formula	space group	case	theory	me* [m_0]
Na3PaTi2S6	C2/m	-	r²SCAN	5.50
In2Ge2O7	C2/m	under 9 GPa	GGA-PBEsol	0.26
CsRb2Hg2Br7	I4/mmm	-	r²SCAN+rVV10	0.36
RbCrW2O8	P-3m1	-	r²SCAN+U	3.20
Np(HPO3)2	C2/m	-	r²SCAN+rVV10	9.90
CsCuInP6O18	P-1	-	r²SCAN	10.00
tetragonal LaVO4	I4_1/amd	-	GGA-PBEsol	1.19
Rb2Cu2HgCl6	C2/m	-	r²SCAN+rVV10	0.45
Tl2ZrSeS2	P21/m	-	r²SCAN+rVV10	1.10
ordered Na0.25Li1.75O	Imm2	-	GGA-PBEsol	0.52
BiPb2TaO6	I4/m	-	GGA-PBEsol	0.39
FrAgPaSe3	Cmcm	-	r²SCAN+rVV10	7.50
K3InCl6	R-3	-	vdW-DF3-opt1	0.68
Cs6BaBr8	R-3	-	r²SCAN+rVV10	0.41
Bi3CuS5	C2/m	-	r²SCAN	0.36
AlAsO4	Cmcm	-	r²SCAN	0.42